hexagonal MnZr2Hf3Sb3 (P63/mcm, #193) | r2SCAN+rVV10 | cell volume V (Z = 2): 365.9 Å³ | volume per atom: 20.33 Å³
monoclinic Be2CaF6 (P2, #3) | HSE06 | cell volume V (9 atoms): 103.3 Å³ | volume per atom: 11.48 Å³
Pb2TiO4 (I4/mmm) | HSE06 | volume of the conventional unit cell: 195.5 Å³ | number of atoms in the cell: 14
tetragonal Sn2GeC (P-4m2, #115) | PET-MAD-S 1.6 (machine-learned potential) | unit cell volume: 87.05 Å³ | number of atoms in the cell: 4 | volume per atom: 21.76 Å³
trigonal CdMgSe2 (P3m1, #156) | PBEsol+D3(BJ) | unit cell volume: 104.9 Å³ | number of formula units Z: 1 | volume per atom: 26.22 Å³
orthorhombic Hg2CdSe3 (Cmc21, #36) | vdW-DF2 | unit-cell volume (Z = 4): 765.0 Å³ | volume per atom: 31.88 Å³
tetragonal Mg4K2Cs2SbP3 (I4mm, #107) | LDA | unit cell volume: 658.0 Å³ | number of formula units Z: 2
trigonal TiCoYI7 (P-3, #147) | r2SCAN+U+rVV10 | cell volume: 2170 Å³ | number of formula units Z: 6
monoclinic Ti2GeO6 (C2, #5) | MACE-MPA-0 (machine-learned potential) | conventional cell volume: 327.2 Å³ | number of atoms in the cell: 18
BaPtSi3 (I4mm) | MACE-MPA-0 (machine-learned potential) | unit cell volume: 200.3 Å³ | number of atoms in the cell: 10 | volume per atom: 20.03 Å³
BiTe2 (C2/m) | MACE-MPA-0+D3(BJ) (machine-learned potential) | cell volume V (Z = 8): 788.3 Å³ | volume per atom: 32.85 Å³
monoclinic Mn2VZrHf2Si4 (Cm, #8) | HSE06 | volume of the conventional unit cell: 302.7 Å³ | number of atoms in the cell: 20
monoclinic NbV (P21/m, #11) | PET-OMat-S (machine-learned potential) | conventional cell volume (4 atoms): 64.11 Å³
tetragonal VNbY2O8 (I-4m2, #119) | HSE06 | unit-cell volume (24 atoms): 332.9 Å³
stannite SnMnCu2Se4 | r2SCAN | conventional cell volume (Z = 2): 379.0 Å³
MoSn3S8 (P3m1) | r2SCAN+rVV10 | cell volume V: 262.2 Å³ | number of atoms in the cell: 12 | volume per atom: 21.85 Å³
monoclinic Na4Sr2SeS3 (Cm, #8) | PBEsol | volume of the unit cell: 498.3 Å³ | number of formula units Z: 2
tetragonal Al2ZnPtBa (I4mm, #107) | r2SCAN-L | unit cell volume: 218.2 Å³ | number of atoms in the cell: 10 | volume per atom: 21.82 Å³
KCuSe (P63/mmc) | r2SCAN | unit cell volume (Z = 2): 144.5 Å³ | volume per atom: 24.08 Å³
tetragonal GaK2F5 (P4/mmm, #123) | r2SCAN+SOC | volume of the conventional unit cell: 134.7 Å³ | number of formula units Z: 1 | volume per atom: 16.84 Å³
cubic Ca2Ge (Fm-3m, #225) | PET-OMAD-S (machine-learned potential) | conventional cell volume: 359.7 Å³ | number of formula units Z: 4
monoclinic Cu2NiTi (P21/m, #11) | PET-OMAD-S (machine-learned potential) | cell volume V (8 atoms): 97.59 Å³ | volume per atom: 12.20 Å³
orthorhombic LiK2CsGe3Si (Pnma, #62) | r2SCAN | unit cell volume (32 atoms): 996.8 Å³
rhombohedral Ti2GeN (R-3m, #166) | r2SCAN+SOC | unit cell volume (hexagonal axes): 155.4 Å³ | number of atoms in the cell: 12
SrNb2As2 (I4/mmm) | r2SCAN | conventional cell volume: 221.8 Å³ | number of atoms in the cell: 10
rhombohedral Al2NP (R3m, #160) | PET-MAD-S 1.6 (machine-learned potential) | volume of the unit cell (hexagonal axes): 178.7 Å³ | number of formula units Z: 3
cubic Cu3Pt (Pm-3m, #221) | MEAM (force field) | unit cell volume: 50.87 Å³ | number of formula units Z: 1 | volume per atom: 12.72 Å³
ferroelectric LiNbO3 (R3c) | PET-MAD-S 1.6 (machine-learned potential) | unit cell volume (hexagonal axes): 316.1 Å³ | number of atoms in the cell: 30
Zr5Al2C3 (R-3m) | PBEsol | unit cell volume (hexagonal axes): 485.9 Å³ | number of atoms in the cell: 30
monoclinic WO2 | r2SCAN+U | volume of the conventional unit cell (Z = 4): 137.0 Å³ | volume per atom: 11.42 Å³
As3O4I (P4/mmm) | OFR2 | cell volume (Z = 1): 117.2 Å³ | volume per atom: 14.65 Å³
monoclinic Np2NaK3O6 (C2/m, #12) | r2SCAN | unit-cell volume: 398.4 Å³ | number of formula units Z: 2